Computed values

AlIn3PAs3 in No. 6 by PBEsol -> cell volume V 210.7 Å³, number of formula units Z 1, volume per atom 26.33 Å³
Ba2YInSe5 in Cmc21 by PET-OMat-S (machine-learned potential) -> unit cell volume (36 atoms) 1119 Å³, volume per atom 31.07 Å³
Hf4CO in No. 74 by r2SCAN -> unit cell volume (24 atoms) 376.7 Å³, volume per atom 15.70 Å³
IrPd2 in No. 139 by PET-OMat-S (machine-learned potential) -> conventional cell volume (6 atoms) 89.86 Å³
ScCuPb in No. 189 by PET-OMat-S (machine-learned potential) -> conventional cell volume 183.0 Å³, number of atoms in the cell 9
MnIrP in No. 216 by r2SCAN -> unit cell volume 170.2 Å³, number of atoms in the cell 12
BaCd2Sb in No. 99 by SCAN+rVV10 -> cell volume V 127.9 Å³, number of atoms in the cell 4
Au2ZnSnTe4 in No. 121 by PET-OMat-S (machine-learned potential) -> unit cell volume (16 atoms) 522.7 Å³
Nb2P5 in No. 62 by SevenNet-0 (machine-learned potential) -> cell volume V (28 atoms) 450.2 Å³, volume per atom 16.08 Å³
TlTaF6 in No. 166 by PET-MAD-S 1.6 (machine-learned potential) -> unit cell volume (hexagonal axes, Z = 3) 417.6 Å³
Co2PdSi2 in No. 127 by r2SCAN -> cell volume V (10 atoms) 115.2 Å³
V2Ir3 in I4/mmm by r2SCAN -> volume of the unit cell 141.3 Å³, number of formula units Z 2
ThSe in Pm-3m by r2SCAN -> cell volume (Z = 1) 49.20 Å³, volume per atom 24.60 Å³
ZnV2P4O14 in P-1 by PBEsol+U -> cell volume V 239.3 Å³, number of formula units Z 1
NaScTe2 in No. 140 by PBE -> cell volume 509.0 Å³, number of atoms in the cell 16
LaScGa4 in No. 191 by SevenNet-0 (machine-learned potential) -> unit cell volume (Z = 1) 124.0 Å³
Rb6Ba4Cu12Se13 in No. 204 by r²SCAN+rVV10 -> volume of the unit cell 1755 Å³, number of atoms in the cell 70
Zn3SSe2 in P63mc by Stillinger-Weber (force field) -> cell volume (Z = 2) 262.2 Å³
Sb2AsS2 in No. 12 by r²SCAN+D4 -> unit cell volume 493.8 Å³, number of atoms in the cell 20, volume per atom 24.69 Å³
NaMgBO3 in C2/c by r²SCAN+rVV10 -> unit cell volume 233.3 Å³, number of formula units Z 4, volume per atom 9.720 Å³
Cu2AuBr8 in No. 12 by r²SCAN+U+rVV10 -> volume of the conventional unit cell 659.1 Å³, number of atoms in the cell 22
Ga5P3As2 in No. 160 by GFN1-xTB (tight binding) -> conventional cell volume (hexagonal axes) 690.9 Å³, number of formula units Z 3
zinc metatitanate in No. 62 by r2SCAN -> cell volume V 199.3 Å³, number of formula units Z 4
PrAgBi2 in P4/nmm by r2SCAN -> unit cell volume (Z = 2) 223.0 Å³